Calculated properties

crystal; symmetry; system; method; paramagnet's gap by DMFT on the frontier bands [eV]; paramagnet's lasting local moment along one axis by DMFT on the frontier bands [μB]; instantaneous local moment along one axis by DMFT on the frontier bands [μB]
NiK2F5; P4/mmm; kelvin: 600; PBEsol+DMFT on the frontier bands at 600 K, paramagnetic; 4.8; 2.3; 2.29
VKOF3; Amm2; kelvin: 600; PBEsol+DMFT on the frontier bands at 600 K, paramagnetic; 6.8; 1; 1